formula, symmetry, system, theory, remark, result
Sc4N, P2/m, -, r2SCAN meta-GGA, -, largest atomic moment 0.25 μB; magnetisation 0.00 T; size of the spin polarisation at Fermi level 0.00 %; lead of parallel spins over the best other order -6 meV per magnetic atom
Be2SnGeAs4, I-4, "Al on Ge's site, in the growth that favours it most", r2SCAN with HSE06 band edges, -, formation energy with Fermi level in mid gap -0.28 eV
BiMg2KRbSb, Imm2, -, mBEEF, -, formation energy -0.59 eV/atom
kesterite-type ZnAg2GeSe4, -, "Se vacancy (V_Se), in the growth environment that most promotes this defect", r2SCAN with HSE06 band edges, further charges may be stable, formation energy with Fermi level in mid gap 1.54 eV
Zr3SrN4, P63/mmc, -, r2SCAN meta-GGA, -, shear modulus 137 GPa; Young's modulus 336 GPa; Poisson ratio 0.23; density 6.57 g/cm³; hydrostatic bulk modulus 204 GPa; universal anisotropy index 0.01
TiMn2Sr3O9, P-3m1, -, r2SCAN+U, -, largest spin moment within a sphere 2.52 μB
I41/amd Zr9S2(101) on Fm-3m Au(110), -, -, r2SCAN+rVV10, -, work of separation 4.03 J/m²; shortest distance across 2.72 Å; contact potential -1.67 eV
Mn2YSi2, I4/mmm, -, r2SCAN meta-GGA, -, plasma frequency 3.32 eV; rms Fermi velocity 4.25 ×10⁵ m/s; resistivity times mean free path 19.2 ×10⁻¹⁶ Ω m²; lowest plasma frequency 3.19 eV; highest plasma frequency 3.57 eV; resistivity times mean free path along best axis 18.0 ×10⁻¹⁶ Ω m²